Simulation summary

monoclinic In2AlGaO6 (space group Cm); SevenNet-0 (machine-learned potential); conventional cell volume: 250.8 Å³; number of formula units Z: 2
tetragonal Ca4BiSe2I (space group I4/mmm); r2SCAN+D4+SOC; unit cell volume (16 atoms): 477.2 Å³
tetragonal CuZn2AlS4 (space group I-42m); HSE; conventional cell volume (Z = 2): 309.1 Å³; volume per atom: 19.32 Å³
tetragonal Pb4SSe3 (space group P4/mmm); PET-OMat-S (machine-learned potential); unit cell volume: 234.5 Å³; number of formula units Z: 1
Sr2CaNbO6 (space group C2/m); r²SCAN; volume of the unit cell: 289.0 Å³; number of formula units Z: 2
tetragonal Au3In (space group I4/mmm); PET-MAD-S 1.6 (machine-learned potential); unit cell volume (8 atoms): 148.9 Å³
Sc3Te4 (space group R3m); r2SCAN+rVV10; unit cell volume (hexagonal axes, Z = 3): 603.3 Å³
monoclinic Zn4Ga6AlIn5 (space group C2/m); MACE-MPA-0 (machine-learned potential); unit cell volume: 657.5 Å³; number of formula units Z: 2
rhombohedral Y2ZnN2S (space group R-3m); r²SCAN; unit cell volume (hexagonal axes, Z = 3): 326.7 Å³; volume per atom: 18.15 Å³
orthorhombic AuRuO2 (space group Imm2); r²SCAN; volume of the conventional unit cell: 426.9 Å³; number of atoms in the cell: 32; volume per atom: 13.34 Å³
cubic Co5Cu3Al8 (space group Pm-3m); r²SCAN; volume of the conventional unit cell (Z = 1): 192.6 Å³; volume per atom: 12.04 Å³
orthorhombic RbHg2BSe4 (space group I222); r2SCAN+rVV10; volume of the conventional unit cell: 424.8 Å³; number of formula units Z: 2
Ca(OH)2 (space group P-3m1); HSE06+D3; cell volume: 52.05 Å³; number of atoms in the cell: 5; volume per atom: 10.41 Å³
orthorhombic ZnHgAs4 (space group F222); GGA-PBEsol; unit cell volume: 552.4 Å³; number of atoms in the cell: 24
trigonal Cd3HgMn2Te6 (space group P3m1); SevenNet-0+D3(BJ) (machine-learned potential) (remark: not the ground state); conventional cell volume (12 atoms): 399.1 Å³
tetragonal HgZnS2 (space group I-42d); r2SCAN+rVV10; unit cell volume: 354.9 Å³; number of formula units Z: 4; volume per atom: 22.18 Å³